DFT results

According to HSE06, Co5Ni [P4/mmm] has a volume of the conventional unit cell (Z = 1) of 67.87 Å³. According to PBEsol, tetragonal potassium tetrabromopalladate [P4/mmm] has a volume of the conventional unit cell of 231.9 Å³, a number of formula units Z of 1 and a volume per atom of 33.13 Å³. At the PBEsol level, cubic NaO₃F [P2₁3] shows a volume of the conventional unit cell of 239.3 Å³ and a number of formula units Z of 4. According to r2SCAN, rutile germania [P4₂/mnm] has a volume of the conventional unit cell of 56.08 Å³ and a number of atoms in the cell of 6. According to r2SCAN, B2 RuTi [Pm3̄m] has a volume of the conventional unit cell of 28.93 Å³ and a number of formula units Z of 1. At the SevenNet-l3i5 (machine-learned potential) level, trigonal CoNiV₂P₄ (cobalt nickel vanadium phosphide) [P3̄m1] shows a volume of the conventional unit cell (8 atoms) of 102.7 Å³. According to PBEsol, trigonal Co₂AlSi₂ (cobalt aluminum silicide) [P3̄m1] has a volume of the conventional unit cell (Z = 1) of 60.78 Å³ and a volume per atom of 12.16 Å³. According to GAM, Sc4Ru3Pd [Cmmm] has a volume of the conventional unit cell (Z = 2) of 276.3 Å³. At the r2SCAN level, orthorhombic NaAuCl₄ (sodium gold chloride) [Cmc2₁] shows a volume of the conventional unit cell of 657.6 Å³ and a number of atoms in the cell of 24. According to PBEsol, tetragonal Zr₂CB [P4/mmm] has a volume of the conventional unit cell of 53.87 Å³ and a number of atoms in the cell of 4. At the LDA level, monoclinic Sn₄Ge₂SeS₅ [Cm] shows a volume of the conventional unit cell of 531.4 Å³ and a number of atoms in the cell of 24. At the r2SCAN level, triclinic Sn₇Ge₁₆RuO₄₈ [P1] shows a volume of the conventional unit cell (Z = 1) of 949.0 Å³. At the HSE06 level, trigonal Hf₂C (hafnium carbide) [P3̄m1] shows a volume of the conventional unit cell (Z = 1) of 49.69 Å³ and a volume per atom of 16.56 Å³. At the HSE06 level, AgZnHgGaS2Se2 [Cm] shows a volume of the conventional unit cell (Z = 2) of 384.2 Å³ and a volume per atom of 24.01 Å³. According to PET-OMat-S (machine-learned potential), monoclinic RuAsSe [P2₁/c] has a volume of the conventional unit cell (12 atoms) of 215.8 Å³. According to r2SCAN, orthorhombic Pd-Al compound Pd₂Al [Pnma] has a volume of the conventional unit cell (Z = 4) of 172.1 Å³ and a volume per atom of 14.34 Å³. According to LDA, cubic magnesium telluride [F4̄3m] has a volume of the conventional unit cell (Z = 4) of 260.0 Å³. According to r2SCAN, tetragonal Li-Pb-Bi compound LiPbBi [P4/nmm] has a volume of the conventional unit cell of 163.6 Å³ and a number of formula units Z of 2. At the PET-OMat-S (machine-learned potential) level, orthorhombic Hf₃ZrO₈ (hafnium zirconium oxide) [C222] shows a volume of the conventional unit cell of 342.1 Å³ and a number of atoms in the cell of 24. At the r2SCAN level, monoclinic LiCuIn₂TeSe₃ [Cm] shows a volume of the conventional unit cell (Z = 2) of 428.4 Å³. According to TPSS, Nb [Im-3m] has a volume of the conventional unit cell of 35.72 Å³ and a number of atoms in the cell of 2. According to r2SCAN, rhombohedral Rb₈Ba₆Lu₆SnTe₇O₄₂ [R3̄] has a volume of the conventional unit cell (hexagonal axes, Z = 3) of 2969 Å³. At the PBEsol level, La2CuN3 [Immm] shows a volume of the conventional unit cell (Z = 2) of 175.2 Å³. According to PBE, hexagonal diamond Si [P63/mmc] has a volume of the conventional unit cell of 81.67 Å³, a number of atoms in the cell of 4 and a volume per atom of 20.42 Å³.